Simulation summary

Compound & Space group & Theory & Magnetic moment [Bohr magnetons per atom] \\
\hline
MgLiAs & No. 129 & r2SCAN+rVV10 & 0.00 \\
Lu$_{6}$Sr$_{2}$O$_{11}$ & No. 6 & DFT-r2SCAN & 0.00 \\